{"formula": "monoclinic Ca3MgTi4O12", "sg": "Pm", "xc": "HSE06", "remark": "doubtful: the cell and its end members may not have kept one structure", "enthalpy of mixing ΔH_mix from the Pnma end members CaTiO3 and MgTiO3 [meV/atom]": 16.63}